Computed values

MgSnN2 [Pna21]; DFT-LDA (remark: doubtful: it includes the strain energy of another functional's geometry); formation enthalpy -0.8 eV per atom
Ti6As2O [C2/m]; r2SCAN meta-GGA; formation enthalpy -1.2 eV per atom
MnIr0.25Rh0.75 [Pm-3m], random alloy; r2SCAN meta-GGA; formation enthalpy -0.4 eV per atom
CeCo4B4 [#137]; r2SCAN meta-GGA; formation enthalpy -0.4 eV per atom
La3InSn6 [#65]; r2SCAN meta-GGA; formation enthalpy -0.7 eV per atom
W2VS5Te [#156]; rVV10; formation enthalpy -0.7 eV per atom
MgHgSe2 [Pmn21]; r2SCAN meta-GGA; formation enthalpy -0.9 eV per atom
ScRh2As2 [#139]; r2SCAN meta-GGA; formation enthalpy -0.7 eV per atom
BaCaCu2Si2 [#164]; r2SCAN meta-GGA; formation enthalpy -0.4 eV per atom
Ta2GaB [#160]; HSE06 hybrid DFT; formation enthalpy -0.6 eV per atom
MnGeO4 [#109]; r2SCAN+U; formation enthalpy -1.9 eV per atom
Rh4Al3GaGe2 [#8]; r2SCAN meta-GGA; formation enthalpy -0.7 eV per atom